First-principles data

crystal  functional  γ_int [J/m^2]
interface between LaIr2 and ZnO(000-1)  r2SCAN meta-GGA  -2.39